Sc/GaP(110) Schottky contact | r²SCAN with HSE06 band edges (remark: this method failed a lab check: a barrier's change between two contacts on one III–V crystal; this method failed a lab check: a barrier's change between two nitrides or other such compounds on Si or Ge) | electron barrier: 0.971 eV | hole barrier: 1.26 eV
WC-type ZrTe(11-20)/triclinic Bi$_{4}$O$_{7}$(010) Schottky contact | r²SCAN+rVV10 with HSE06 band edges (remark: this method failed a lab check: a barrier's change between two metals on one substrate) | electron barrier: 0.18 eV | hole barrier: 1.91 eV